DFT results

Formula; Space group; Functional; Result
Ti₄C₂S₃; P6₃/mmc, hexagonal; r²SCAN; cell volume V (18 atoms) 256.3 Å³
BaAg₂SbSi; I4mm, tetragonal; r2SCAN-L; "cell volume V 247.2 Å³; number of formula units Z 2"
LuNi2B2C; I4/mmm; optB88-vdW; "cell volume V 127.1 Å³; number of atoms in the cell 12"
CdAt₂; Fdd2, orthorhombic; PET-MAD-S 1.6 (machine-learned potential); "cell volume V 1050 Å³; number of formula units Z 8"